DFT results

Compound & Symmetry & Case & Method & Theoretical E_gap [eV] & observed \\
\hline
Co3FeSe4S4 & R3 & - & r²SCAN & 0.00 & - \\
RbRe3Br10 & C2/m & - & HSE & 1.52 & - \\
NaPt4As2 & Cmmm & - & r²SCAN & 0.00 & - \\
CaPtO3 & Cmcm & - & HSE & 3.09 & - \\
GdAgIn6 & Fm-3m & - & r²SCAN & 0.00 & - \\
CsSnBi & Imm2 & - & HSE & 1.03 & - \\
BaCu3Au2 & P6/mmm & - & r²SCAN & 0.00 & - \\
Pb2AuReO6 & P-1 & - & HSE & 3.13 & - \\
MoO2F2 & Fmm2 & - & HSE & 4.38 & - \\
ordered VSe1.5Te0.5 & - & two-dimensional crystal, on the lattice of Mo2Se3Te & GGA-PBEsol & 0.00 & - \\
KCdSb & P63/mmc & - & HSE & 0.83 & - \\
rock-salt NaF & Fm-3m & - & GW (G0W0@PBE) & 11.08 & band gap 11.5 eV (approximate) \\
Sc3AgN & Pm-3m & - & GGA-PBEsol & 0.00 & - \\
AlSb & - & -1.5% uniaxial strain along [110] & HSEsol & 1.64 & unstrained AlSb (F-43m): band gap 1.6 eV (300 K) \\
AgHg2AsI2 & I-42d & - & HSE & 0.92 & - \\
Ba2HgP2 & Ibam & - & HSE & 1.10 & - \\
ZnGeCl6 & - & sheet & GGA-PBE & 2.56 & - \\
NaTaS3 & Cmcm & - & r²SCAN & 0.08 & - \\
CdTeMoO6 & P-421m & sheet, 2 layers & r²SCAN+D3(BJ) & 3.42 & bulk CdTeMoO6 (tetragonal, P-421m): band gap 3.59 eV \\
cubic ZnIn2S4 & Fd-3m & - & HSE & 2.44 & band gap 2.4 eV (spinel, 80 K, photoluminescence and resonant Raman) \\
W2MoN3 & Amm2 & +3% biaxial strain in the (010) plane & r²SCAN & 0.00 & - \\
Rb2(N3)Br & Pmc21 & - & HSE & 5.36 & - \\
LuBi2O4I & P4/mmm & - & HSE & 2.20 & - \\
CuGaO2 & Cmc21 & at 7.5 GPa & DFT-LDA & 0.00 & CuGaO2 (phase not stated) at ambient pressure: optical gap 3.6 eV (direct absorption edge, at F and L points) \\
FeN & Fm-3m & on the lattice of VN & GGA-PBE & 0.00 & - \\
K2Cu3O4 & C2/m & - & r²SCAN & 0.00 & - \\
CdSnSiO5 & C2/c & - & DD-RSH-CAM with spin-orbit coupling & 5.88 & - \\
vacancy-ordered double perovskite K2PdBr6 & - & - & HSE & 1.16 & - \\
Bi2Ti4O11 & C2/c & - & HSE & 3.65 & optical gap 3.24 eV (monoclinic, powder, UV-Vis diffuse reflectance) \\
CsTlCl2 & Imma & - & HSE & 3.49 & - \\
TiSi3S8 & P-4 & - & HSE & 2.63 & - \\
zinc-blende AlP & F-43m & -0.8% biaxial strain in the (110) plane & GW (G0W0@LDA) & 2.29 & unstrained AlP (zincblende, F-43m): band gap 2.45 eV (298 K, indirect) \\